{"formula": "Bi6 Se10 Sn1", "sg": "R-3m", "case": "Mössbauer hyperfine parameters of 119Sn", "xc": "r2SCAN+rVV10", "δIS (Sn, rel. to CaSnO3 or SnO2) [mm/s]": 3.74, "quadrupole splitting (QS) at the Sn site [mm/s]": 0.01, "principal EFG component Vzz at the Sn site [×10²¹ V/m²]": -0.113, "(Vxx − Vyy)/Vzz at the Sn site": 0.00}
{"formula": "Tl3Mn2SnF9", "sg": "P-3m1", "case": "119Sn Mössbauer spectrum", "xc": "r²SCAN", "δIS (Sn, rel. to CaSnO3 or SnO2) [mm/s]": 4.42, "quadrupole splitting (QS) at the Sn site [mm/s]": 0.25, "principal EFG component Vzz at the Sn site [×10²¹ V/m²]": -3.07, "(Vxx − Vyy)/Vzz at the Sn site": 0.00}
{"formula": "Rh4 Sn1 Zn3", "sg": "P4/mmm", "case": "Mössbauer hyperfine parameters of 119Sn", "xc": "r²SCAN", "δIS (Sn, rel. to CaSnO3 or SnO2) [mm/s]": 1.26, "quadrupole splitting (QS) at the Sn site [mm/s]": -0.08, "principal EFG component Vzz at the Sn site [×10²¹ V/m²]": 0.94, "(Vxx − Vyy)/Vzz at the Sn site": 0.00}
{"formula": "RbPbSnBr5", "sg": "C2/c", "case": "119Sn Mössbauer spectrum", "xc": "r2SCAN+rVV10", "δIS (Sn, rel. to CaSnO3 or SnO2) [mm/s]": 3.95, "quadrupole splitting (QS) at the Sn site [mm/s]": 0.54, "principal EFG component Vzz at the Sn site [×10²¹ V/m²]": -5.88, "(Vxx − Vyy)/Vzz at the Sn site": 0.85}
{"formula": "Al1 Sn1 Zn1", "sg": "P4/nmm", "case": "Mössbauer hyperfine parameters of 119Sn", "xc": "r²SCAN", "δIS (Sn, rel. to CaSnO3 or SnO2) [mm/s]": 2.67, "quadrupole splitting (QS) at the Sn site [mm/s]": 0.45, "principal EFG component Vzz at the Sn site [×10²¹ V/m²]": -5.44, "(Vxx − Vyy)/Vzz at the Sn site": 0.00}
{"formula": "Sn1 V1 Y1", "sg": "P4/nmm", "case": "Mössbauer hyperfine parameters of 119Sn", "xc": "r²SCAN", "δIS (Sn, rel. to CaSnO3 or SnO2) [mm/s]": 1.70, "quadrupole splitting (QS) at the Sn site [mm/s]": -0.22, "principal EFG component Vzz at the Sn site [×10²¹ V/m²]": 2.60, "(Vxx − Vyy)/Vzz at the Sn site": 0.00}
{"formula": "Cu2 Sn1 Ti1", "sg": "Pmmn", "case": "Mössbauer hyperfine parameters of 119Sn", "xc": "r²SCAN", "δIS (Sn, rel. to CaSnO3 or SnO2) [mm/s]": 1.54, "quadrupole splitting (QS) at the Sn site [mm/s]": -1.03, "principal EFG component Vzz at the Sn site [×10²¹ V/m²]": 11.6, "(Vxx − Vyy)/Vzz at the Sn site": 0.69}
{"formula": "Cl8 Na1 Sn2 Y1", "sg": "P2/m", "case": "Mössbauer hyperfine parameters of 119Sn", "xc": "r2SCAN+rVV10", "δIS (Sn, rel. to CaSnO3 or SnO2) [mm/s]": 4.33, "quadrupole splitting (QS) at the Sn site [mm/s]": 0.34, "principal EFG component Vzz at the Sn site [×10²¹ V/m²]": -3.90, "(Vxx − Vyy)/Vzz at the Sn site": 0.50}
{"formula": "Rb2 S1 Se2 Sn1", "sg": "P-1", "case": "Mössbauer hyperfine parameters of 119Sn", "xc": "r2SCAN+rVV10", "δIS (Sn, rel. to CaSnO3 or SnO2) [mm/s]": 1.42, "quadrupole splitting (QS) at the Sn site [mm/s]": 1.19, "principal EFG component Vzz at the Sn site [×10²¹ V/m²]": -12.5, "(Vxx − Vyy)/Vzz at the Sn site": 0.96}
{"formula": "Ga5 In6 Sn1", "sg": "C2/m", "case": "Mössbauer hyperfine parameters of 119Sn", "xc": "r²SCAN", "δIS (Sn, rel. to CaSnO3 or SnO2) [mm/s]": 2.63, "quadrupole splitting (QS) at the Sn site [mm/s]": 0.97, "principal EFG component Vzz at the Sn site [×10²¹ V/m²]": -11.3, "(Vxx − Vyy)/Vzz at the Sn site": 0.51}
{"formula": "O7 P2 Sn1", "sg": "P2_1/c", "case": "Mössbauer hyperfine parameters of 119Sn", "xc": "r²SCAN", "δIS (Sn, rel. to CaSnO3 or SnO2) [mm/s]": -0.37, "quadrupole splitting (QS) at the Sn site [mm/s]": 0.29, "principal EFG component Vzz at the Sn site [×10²¹ V/m²]": -3.04, "(Vxx − Vyy)/Vzz at the Sn site": 0.94}
{"formula": "Fe1 O6 Sb1 Sn1", "sg": "P4_2nm", "case": "Mössbauer hyperfine parameters of 119Sn", "xc": "r²SCAN", "δIS (Sn, rel. to CaSnO3 or SnO2) [mm/s]": 0.06, "quadrupole splitting (QS) at the Sn site [mm/s]": -0.46, "principal EFG component Vzz at the Sn site [×10²¹ V/m²]": 5.00, "(Vxx − Vyy)/Vzz at the Sn site": 0.81}
{"formula": "Sb11 Sn1", "sg": "P3m1", "case": "Mössbauer hyperfine parameters of 119Sn", "xc": "r2SCAN+rVV10", "δIS (Sn, rel. to CaSnO3 or SnO2) [mm/s]": 2.42, "quadrupole splitting (QS) at the Sn site [mm/s]": 0.04}
{"formula": "Ni2SnBi", "sg": "Pmmn", "case": "119Sn Mössbauer spectrum", "xc": "r²SCAN", "δIS (Sn, rel. to CaSnO3 or SnO2) [mm/s]": 1.84, "quadrupole splitting (QS) at the Sn site [mm/s]": -0.81, "principal EFG component Vzz at the Sn site [×10²¹ V/m²]": 9.82, "(Vxx − Vyy)/Vzz at the Sn site": 0.02}
{"formula": "Mn2 Sn1 Zr2", "sg": "Cmmm", "case": "Mössbauer hyperfine parameters of 119Sn", "xc": "r²SCAN", "δIS (Sn, rel. to CaSnO3 or SnO2) [mm/s]": 1.67, "quadrupole splitting (QS) at the Sn site [mm/s]": -1.27, "principal EFG component Vzz at the Sn site [×10²¹ V/m²]": 15.3, "(Vxx − Vyy)/Vzz at the Sn site": 0.13}
{"formula": "Zr3TiSn", "sg": "P21/c", "case": "119Sn Mössbauer spectrum", "xc": "r²SCAN", "δIS (Sn, rel. to CaSnO3 or SnO2) [mm/s]": 1.58, "quadrupole splitting (QS) at the Sn site [mm/s]": 0.19, "(Vxx − Vyy)/Vzz at the Sn site": 0.24}